{"compound": "Mn3Re3Cd2Ge4", "space_group": "Cmmm", "method": "DFT-HSE06", "remark": "doubtful: the cell and its end members may not have kept one structure", "energy of mixing from Mn3CdGe2 and Re3CdGe2 in the P6/mmm structure [meV/atom]": -56.76}